We ran r2SCAN+rVV10 on UTiPN (P4/nmm) and found that its unit cell volume is 127.5 Å³, its number of atoms in the cell is 8 and its volume per atom is 15.94 Å³.
We ran MACE-MPA-0 (machine-learned potential) on orthorhombic SnAg2Se2Te (Cmc21) and found that its unit cell volume (24 atoms) is 732.9 Å³ and its volume per atom is 30.54 Å³.
When monoclinic InGa2SbTe6 (Cm) is calculated with rVV10, the unit cell volume is 648.1 Å³ and the number of atoms in the cell is 20.
We ran rev-vdW-DF2 on monoclinic ReWTe4 (P21/m) and found that its unit cell volume is 308.8 Å³ and its number of atoms in the cell is 12.
We ran r²SCAN on Ti2ReIr (Fm-3m) and found that its unit cell volume is 237.0 Å³ and its number of formula units Z is 4.
When tetragonal VTiO4 (I-4m2) is calculated with r²SCAN, the unit cell volume (12 atoms) is 134.2 Å³ and the volume per atom is 11.18 Å³.
When bcc Fe is calculated with GGA-PBE, the unit cell volume is 23.11 Å³ and the number of atoms in the cell is 2.
When orthorhombic AlPd2Ac (Pnma) is calculated with r²SCAN, the unit cell volume is 340.6 Å³, the number of atoms in the cell is 16 and the volume per atom is 21.29 Å³.
When Cd4SSeTe2 (P-42m) is calculated with r²SCAN, the unit cell volume is 247.8 Å³ and the number of formula units Z is 1.
We ran GGA-PBEsol on hexagonal W2CO (P-6m2) and found that its unit cell volume is 42.79 Å³, its number of formula units Z is 1 and its volume per atom is 10.70 Å³.
When ZrSi64 (P-43m) is calculated with r²SCAN, the unit cell volume (65 atoms) is 1305 Å³ and the volume per atom is 20.07 Å³.
We ran PET-OMAD-S (machine-learned potential) on monoclinic MoTa2 (C2/m) and found that its unit cell volume is 201.5 Å³ and its number of atoms in the cell is 12.
When monoclinic InSbTe3 (Cm) is calculated with HSE06+D3(BJ), the unit cell volume is 300.7 Å³ and the number of atoms in the cell is 10.
We ran r2SCAN+D3(BJ)-ATM on hexagonal Pt2SrGe (P63/mmc) and found that its unit cell volume is 172.8 Å³, its number of atoms in the cell is 8 and its volume per atom is 21.60 Å³.
We ran PET-OMAD-S (machine-learned potential) on BaSrBeAs2 (Cmc21) and found that its unit cell volume is 561.4 Å³ and its number of atoms in the cell is 20.
When Cr2B (I4/mcm) is calculated with revTPSS, the unit cell volume (Z = 4) is 109.4 Å³ and the volume per atom is 9.119 Å³.
We ran rev-vdW-DF2 on rhombohedral ZnCl2 (R-3m) and found that its unit cell volume (hexagonal axes) is 191.1 Å³ and its number of formula units Z is 3.
We ran r²SCAN on rhombohedral AgAsTeO6 (R3) and found that its unit cell volume (hexagonal axes, 27 atoms) is 372.3 Å³ and its volume per atom is 13.79 Å³.
When orthorhombic TiZrSn2O6 (Pmm2) is calculated with r²SCAN, the unit cell volume is 137.9 Å³ and the number of atoms in the cell is 10.
When tetragonal NiCaC (P42/mmc) is calculated with r²SCAN, the unit cell volume is 94.86 Å³ and the number of atoms in the cell is 6.
We ran GGA-PBEsol on monoclinic Nb2VTaO10 (Pm) and found that its unit cell volume is 228.8 Å³ and its number of atoms in the cell is 14.
When černýite (SnCdCu2S4) is calculated with LDA, the unit cell volume (16 atoms) is 326.0 Å³.
When orthorhombic Sn2CaSrO6 (Amm2) is calculated with MACE-MPA-0 (machine-learned potential), the unit cell volume is 264.0 Å³, the number of formula units Z is 2 and the volume per atom is 13.20 Å³.
When orthorhombic MgSiO3 (Imm2) is calculated with rigid-ion Morse (force field), the unit cell volume (Z = 4) is 182.8 Å³.
We ran r2SCAN+D3(BJ)-ATM on CsK2TlF4 (Cm) and found that its unit cell volume (16 atoms) is 350.6 Å³.
We ran GGA-PBEsol on triclinic Zn2Hg2PbCdS6 (P1) and found that its unit cell volume is 251.6 Å³, its number of formula units Z is 1 and its volume per atom is 20.97 Å³.
We ran GGA-PBEsol on monoclinic In2Cu2PbMg2 (C2/m) and found that its unit cell volume (28 atoms) is 563.9 Å³.
When trigonal CuRh3Fe2 (P-3m1) is calculated with MACE-MPA-0 (machine-learned potential), the unit cell volume is 161.8 Å³ and the number of formula units Z is 2.
We ran SCAN+rVV10 on Sb2Te3 (P-3m1) and found that its unit cell volume (5 atoms) is 166.4 Å³.
When monoclinic V5Ti (P2/m) is calculated with HSE, the unit cell volume is 82.47 Å³ and the number of atoms in the cell is 6.
When tetragonal Ti2CaBaO6 (P4/mmm) is calculated with GGA-PBE, the unit cell volume (10 atoms) is 123.2 Å³.
We ran GGA-PBEsol on ZnGeO3 (C2/m) and found that its unit cell volume is 222.0 Å³ and its number of atoms in the cell is 20.